First-principles data

According to r2SCAN, tetragonal Li2Mg9Ni4HfO16 [I4/mmm, No. 139] has a shear modulus of 112.5 GPa and a Young's modulus of 275 GPa.
According to r2SCAN, orthorhombic tin indium oxide (Sn3InO) [Cmcm, No. 63] has a volume of 22.6 Å³/atom.